Calculated properties

According to r2SCAN, Yb₅Pb₃ in P6₃/mcm, No. 193 has a total spin moment per formula unit of 1.25 μB.